Calculations on BaNb$_7$O$_9$ (P4/mmm, tetragonal) with r²SCAN yield a first-neighbor distance r(Nb–O) of 2.09 angstrom and a first-neighbor distance r(Ba–O) of 2.90 angstrom. With r²SCAN, we obtain for RaAl$_2$Si$_2$O$_8$ (P$\bar{3}$, trigonal) a first-neighbor distance r(Si–O) of 1.59 angstrom, a first-neighbor distance r(Al–O) of 1.70 angstrom and a first-neighbor distance r(Ra–O) of 2.93 angstrom. With r2SCAN+U+rVV10, we obtain for RbMnBr2Cl (R-3m) a first-neighbor distance r(Mn–Cl) of 2.52 angstrom, a first-neighbor distance r(Mn–Br) of 2.67 angstrom, a first-neighbor distance r(Rb–Br) of 3.67 angstrom and a first-neighbor distance r(Rb–Cl) of 3.67 angstrom. Calculations on Rb$_4$MnBr$_6$ (R$\bar{3}$c, rhombohedral) with r2SCAN+U+rVV10 yield a first-neighbor distance r(Mn–Br) of 2.74 angstrom and a first-neighbor distance r(Rb–Br) of 3.33 angstrom. Calculations on Ca2Pd7 (R-3m) with r²SCAN yield a shortest Pd–Pd distance of 2.65 angstrom and a first-neighbor distance r(Ca–Pd) of 3.03 angstrom. Calculations on KLiFe2Br8 (P-3) with r2SCAN+U+rVV10 yield a first-neighbor distance r(Fe–Br) of 2.35 angstrom, a first-neighbor distance r(Li–Br) of 2.71 angstrom and a first-neighbor distance r(K–Br) of 3.74 angstrom. Calculations on Li$_2$Sc$_2$ZrS$_6$ (C2/m, monoclinic) with r²SCAN yield a first-neighbor distance r(Zr–S) of 2.56 angstrom, a first-neighbor distance r(Sc–S) of 2.57 angstrom and a first-neighbor distance r(Li–S) of 2.66 angstrom. With r2SCAN+rVV10, we obtain for Ta$_2$PtSe$_2$S$_4$ (C2/m, monoclinic) a first-neighbor distance r(Pt–S) of 2.33 angstrom, a first-neighbor distance r(Ta–S) of 2.48 angstrom and a first-neighbor distance r(Ta–Se) of 2.62 angstrom. Calculations on NaLi2LaCl6 (R3) with r²SCAN yield a first-neighbor distance r(Li–Cl) of 2.50 angstrom, a first-neighbor distance r(Na–Cl) of 2.77 angstrom and a first-neighbor distance r(La–Cl) of 2.79 angstrom. With r2SCAN+rVV10, we obtain for Tl$_2$AgGeBr$_5$ (Cmc2$_1$, orthorhombic) a first-neighbor distance r(Ge–Br) of 2.54 angstrom, a first-neighbor distance r(Ag–Br) of 2.63 angstrom and a first-neighbor distance r(Tl–Br) of 3.18 angstrom. Calculations on CrCo$_5$As (P4/mmm, tetragonal) with r²SCAN yield a first-neighbor distance r(Co–As) of 2.36 angstrom, a shortest Co–Co distance of 2.47 angstrom and a first-neighbor distance r(Cr–Co) of 2.47 angstrom. With r2SCAN+rVV10, we obtain for FrBi$_5$S$_8$ (C2/m, monoclinic) a first-neighbor distance r(Bi–S) of 2.73 angstrom and a first-neighbor distance r(Fr–S) of 3.76 angstrom. With r²SCAN, we obtain for Zr$_{20}$Si$_{13}$ (P2/m, monoclinic) a first-neighbor distance r(Zr–Si) of 2.58 angstrom and a shortest Zr–Zr distance of 2.81 angstrom. With r2SCAN+U, we obtain for perovskite CeScO$_3$ a first-neighbor distance r(Sc–O) of 2.10 angstrom and a first-neighbor distance r(Ce–O) of 2.35 angstrom. With r²SCAN, we obtain for Na4CrIr3S8 (R-3m) a first-neighbor distance r(Ir–S) of 2.39 angstrom, a first-neighbor distance r(Cr–S) of 2.44 angstrom and a first-neighbor distance r(Na–S) of 2.82 angstrom. With r²SCAN, we obtain for Rh3TlSnS2 (R-3m) a first-neighbor distance r(Rh–S) of 2.30 angstrom, a first-neighbor distance r(Rh–Sn) of 2.82 angstrom and a first-neighbor distance r(Rh–Tl) of 2.83 angstrom. With r2SCAN+rVV10, we obtain for BiSbSe$_3$ (Pnma, orthorhombic) a first-neighbor distance r(Sb–Se) of 2.65 angstrom and a first-neighbor distance r(Bi–Se) of 2.81 angstrom. With r²SCAN, we obtain for LiZr2(PO4)3 (R-3c) a first-neighbor distance r(P–O) of 1.53 angstrom, a first-neighbor distance r(Zr–O) of 2.04 angstrom and a first-neighbor distance r(Li–O) of 2.38 angstrom. Calculations on BaMg$_3$Ga$_2$ (C2/m, monoclinic) with r²SCAN yield a shortest Ga–Ga distance of 2.50 angstrom, a first-neighbor distance r(Mg–Ga) of 2.78 angstrom and a first-neighbor distance r(Ba–Ga) of 3.51 angstrom. With r²SCAN, we obtain for Pb$_2$CdPtO$_6$ (Cmmm, orthorhombic) a first-neighbor distance r(Pt–O) of 1.98 angstrom, a first-neighbor distance r(Pb–O) of 2.20 angstrom and a first-neighbor distance r(Cd–O) of 2.33 angstrom. With r2SCAN+rVV10, we obtain for C$_{10}$H$_{12}$CdN$_{10}$O$_{12}$ (P$\bar{1}$, triclinic) a shortest C–C distance of 1.39 angstrom and a first-neighbor distance r(Cd–O) of 2.25 angstrom. With r²SCAN, we obtain for Sr$_3$PdGa$_2$ (Pnma, orthorhombic) a first-neighbor distance r(Pd–Ga) of 2.57 angstrom and a first-neighbor distance r(Sr–Pd) of 3.18 angstrom. With r²SCAN, we obtain for Nb$_5$Al$_3$ (I4/mcm, tetragonal) a shortest Al–Al distance of 2.53 angstrom, a shortest Nb–Nb distance of 2.53 angstrom and a first-neighbor distance r(Nb–Al) of 2.75 angstrom. With r²SCAN, we obtain for Ta3Sb (P4/mmm) a shortest Ta–Ta distance of 2.90 angstrom and a first-neighbor distance r(Ta–Sb) of 2.93 angstrom. With r2SCAN+rVV10, we obtain for Ba$_2$AlSbSe$_5$ (Cmc2$_1$, orthorhombic) a first-neighbor distance r(Al–Se) of 2.35 angstrom, a first-neighbor distance r(Sb–Se) of 2.62 angstrom and a first-neighbor distance r(Ba–Se) of 3.23 angstrom. Calculations on Cs2TcI5Br (I4mm) with r2SCAN+rVV10 yield a first-neighbor distance r(Tc–Br) of 2.54 angstrom, a first-neighbor distance r(Tc–I) of 2.73 angstrom and a first-neighbor distance r(Cs–I) of 3.99 angstrom. Calculations on Cd$_4$TeSe$_3$ (P$\bar{4}$3m, cubic) with r2SCAN+rVV10 yield a first-neighbor distance r(Cd–Se) of 2.66 angstrom and a first-neighbor distance r(Cd–Te) of 2.78 angstrom. Calculations on YFeSn$_2$ (P$\bar{1}$, triclinic) with r²SCAN yield a first-neighbor distance r(Fe–Sn) of 2.51 angstrom and a first-neighbor distance r(Y–Fe) of 3.04 angstrom. Calculations on Ta$_3$AsP$_6$O$_{24}$ (R3, rhombohedral) with r²SCAN yield a first-neighbor distance r(P–O) of 1.49 angstrom, a first-neighbor distance r(Ta–O) of 1.94 angstrom and a first-neighbor distance r(As–O) of 2.04 angstrom. Calculations on Ca$_2$PdIn$_3$ (P6$_3$/mmc, hexagonal) with r²SCAN yield a first-neighbor distance r(Pd–In) of 2.87 angstrom and a first-neighbor distance r(Ca–In) of 3.33 angstrom. Calculations on Sc$_2$AuIn (Fm$\bar{3}$m, cubic) with r²SCAN yield a first-neighbor distance r(Sc–Au) of 3.01 angstrom and a first-neighbor distance r(Sc–In) of 3.01 angstrom. With r²SCAN, we obtain for La$_2$Pd$_2$Zn (P4/mbm, tetragonal) a shortest Pd–Pd distance of 2.80 angstrom, a first-neighbor distance r(La–Pd) of 2.90 angstrom and a first-neighbor distance r(Pd–Zn) of 3.02 angstrom.